Calculations on SnMg3Si2N6 [P31m, trigonal] with PBE+D3 yield a cell volume V (Z = 1) of 143.7 Å³ and a volume per atom of 11.98 Å³. With r²SCAN+SOC, we obtain for Ru2W2Ta [I4/mmm, tetragonal] a unit cell volume (Z = 2) of 156.8 Å³ and a volume per atom of 15.68 Å³. With r²SCAN+rVV10, we obtain for ordered Ba0.5Ca0.5Cl2 [I41/a, tetragonal] a volume of the unit cell of 697.0 Å³, a number of atoms in the cell of 24 and a volume per atom of 29.04 Å³. With r²SCAN+rVV10, we obtain for NbTaAg2Te5 [P-1, triclinic] a unit-cell volume of 1842 Å³ and a number of formula units Z of 8. Calculations on Nb4Sc [C2/m, monoclinic] with DFT-PBEsol yield a unit cell volume of 181.7 Å³, a number of atoms in the cell of 10 and a volume per atom of 18.17 Å³. With MACE-MPA-0 (machine-learned potential), we obtain for NiCo2RuSi8 [Cm, monoclinic] a volume of the unit cell of 326.6 Å³, a number of formula units Z of 2 and a volume per atom of 13.61 Å³. Calculations on TaIrO5 [P21/c, monoclinic] with r²SCAN+rVV10 yield a unit cell volume of 630.6 Å³, a number of formula units Z of 8 and a volume per atom of 11.26 Å³. Calculations on ordered Si0.5Ge0.5 [P3m1, trigonal] with GFN1-xTB (tight binding) yield a unit cell volume of 184.7 Å³ and a number of atoms in the cell of 8. Calculations on Pd3Mg2 [P4/mmm, tetragonal] with DFT-r2SCAN yield a volume of the conventional unit cell of 155.3 Å³ and a number of atoms in the cell of 10. With DFT-r2SCAN, we obtain for Sn2NbHf6 [P-62m, hexagonal] a unit cell volume (9 atoms) of 198.2 Å³. Calculations on Ir3LuB2 [P6/mmm, hexagonal] with DFT-PBE yield a unit cell volume (Z = 1) of 80.38 Å³. With DFT-HSE06, we obtain for InCdPS [Pmn21, orthorhombic] a volume of the conventional unit cell (Z = 2) of 204.9 Å³ and a volume per atom of 25.61 Å³. With SevenNet-l3i5 (machine-learned potential), we obtain for Li2RbF3 [Immm, orthorhombic] a conventional cell volume (12 atoms) of 156.7 Å³ and a volume per atom of 13.06 Å³. Calculations on TiBr4 [Pa-3] with PBE+D3 yield a unit cell volume (Z = 8) of 1380 Å³. Calculations on CoMgS2 [I-42d, tetragonal] with DFT-r2SCAN yield a conventional cell volume (Z = 4) of 327.2 Å³. Calculations on TaRhSn [F-43m] with DFT-r2SCAN yield a unit cell volume (12 atoms) of 233.9 Å³. Calculations on HfGeSi2O8 [I-4m2, tetragonal] with WC yield a volume of the unit cell of 245.1 Å³ and a number of formula units Z of 2. With r²SCAN+U+rVV10, we obtain for vacancy-ordered double perovskite cesium hexachlorotitanate a cell volume V of 1047 Å³, a number of atoms in the cell of 36 and a volume per atom of 29.09 Å³. With DFT-r2SCAN, we obtain for ScMnFe [Imma] a unit cell volume of 186.5 Å³, a number of atoms in the cell of 12 and a volume per atom of 15.54 Å³. With DFT-PBE, we obtain for Sc4ZnCdO8 [F-43m, cubic] a unit cell volume of 719.5 Å³ and a number of formula units Z of 4. With DFT-r2SCAN, we obtain for TlAgO2 [I4/mmm] a volume of the unit cell (32 atoms) of 570.9 Å³. With PET-MAD-S 1.6+D3(BJ) (machine-learned potential), we obtain for V2BiGaO8 [P-1, triclinic] a volume of the conventional unit cell (24 atoms) of 274.3 Å³. With DFT-r2SCAN, we obtain for ordered InCl0.5I0.5 [P4/mmm, tetragonal] a cell volume V (4 atoms) of 153.4 Å³. With PET-OMat-S (machine-learned potential), we obtain for FeCoSc2O6 [R3, rhombohedral] a unit cell volume (hexagonal axes) of 319.6 Å³ and a number of formula units Z of 3. With DFT (LDA), we obtain for GaNbSc2C [P4/mmm, tetragonal] a volume of the unit cell of 80.02 Å³, a number of formula units Z of 1 and a volume per atom of 16.00 Å³. With DFT-r2SCAN, we obtain for Sc2Ti2As3 [I213] a volume of the unit cell (28 atoms) of 493.4 Å³ and a volume per atom of 17.62 Å³. With optB88-vdW, we obtain for TiNbSe3S3 [Pm] a unit cell volume of 160.5 Å³ and a number of atoms in the cell of 8. With DFT-r2SCAN, we obtain for Cd2RbCsBr6 [Fm-3m, cubic] a volume of the unit cell of 1351 Å³ and a number of formula units Z of 4. With DFT-r2SCAN, we obtain for YAu2In4 [P21/m] a conventional cell volume of 317.7 Å³, a number of formula units Z of 2 and a volume per atom of 22.69 Å³. Calculations on RuNbO4 [Cmmm, orthorhombic] with PET-OMat-S (machine-learned potential) yield a volume of the unit cell of 138.6 Å³, a number of formula units Z of 2 and a volume per atom of 11.55 Å³. With DFT-PBEsol, we obtain for MnLaNP [P4/nmm, tetragonal] a cell volume of 115.9 Å³, a number of atoms in the cell of 8 and a volume per atom of 14.49 Å³. With DFT-PBEsol, we obtain for Ruddlesden-Popper barium orthostannate [I4/mmm, tetragonal] a unit cell volume of 227.0 Å³ and a number of formula units Z of 2.